Computed values

Crystal & Symmetry & System & Functional & Remark & Result \\
\hline
MnFeAl12 & Amm2 & neutral V_Al (next to 9 Al, 1 Fe and 1 Mn), calculated in a cell of 28 atoms & DFT (PBEsol) & - & average DOS within approximately ±0.4 eV of the Fermi level 0.376 states/eV per atom \\
Na3TbY2Te6 & C2/m & - & r2SCAN+rVV10 & 4f levels left out & convex hull distance ΔE_hull 0.0 meV per atom; crystal density 5.21 g/cm³; formation enthalpy with spin-orbit coupling -1.563 eV per atom \\
Mg3Au(0001) & P6_3/mmc & top layer Mg, then MgAu & DFT (r2SCAN) & - & surface energy 0.92 J/m² \\
Y2NbIr4Si3 & P-4m2 & - & DFT (r2SCAN) & - & DOS(E_F) 0.57 per eV per atom \\
K0.5Na0.5TaO3/KTaO3 heterostructure on a (001) KTaO3 substrate & - & - & a dielectric-dependent hybrid+SOC & this method failed a lab check: barrier for electrons & barrier height for electrons going from K0.5Na0.5TaO3 to KTaO3 -0.109 eV \\
Sc2AlF9 & P-3m1 & - & DFT (r2SCAN) & - & number of electrons in occupied 3d states per Sc atom 1.0; band center ε_3d − E_VBM of occupied Sc states -2.25 eV; number of electrons in occupied 3p states per Al atom 0.5; band center ε_3p − E_VBM of occupied Al states -3.09 eV; number of electrons in occupied 2p states per F atom 5.6; band center ε_2p − E_VBM of occupied F states -1.54 eV \\
lithium aluminum layered double hydroxide chloride (LiAl2(OH)6Cl) & P6_3/mcm & - & r2SCAN+rVV10 & - & number of electrons in occupied 3p states per Al atom 0.7; band center ε_3p − E_VBM of occupied Al states -4.00 eV; number of electrons in occupied 2p states per O atom 5.2; band center ε_2p − E_VBM of occupied O states -2.80 eV; number of electrons in occupied 1s states per H atom 0.3; band center ε_1s − E_VBM of occupied H states -5.68 eV \\
Li2Fe3PtO8 & R-3m & - & r2SCAN+U & - & density of states at the Fermi level with spin-orbit coupling 0.20 per eV per atom \\